Computed values

According to HSE06, PtBr3 in R-3 has a calculated bandgap energy of 1.76 eV. According to r2SCAN, Cr4AuS8 in F-43m has a N(EF) of 0.45 per eV per atom. At the r2SCAN level, a tungsten–carbon defect pair (W_Hf–C_O) in monoclinic HfO2 in P21/c (remark: C_O–W_Hf can rearrange into a lower defect) shows a charge-state transition level (0/2+) referenced to the VBM of 1.42 eV, a charge-state transition level (1−/0) referenced to the VBM of 3.53 eV, a charge-state transition level (2−/1−) referenced to the VBM of 4.24 eV and a charge-state transition level (3−/2−) referenced to the VBM of 4.82 eV. According to PET-OMat-S (machine-learned potential), La2Ru2Zn in Immm has a formation energy per atom of -0.23 eV atom⁻¹.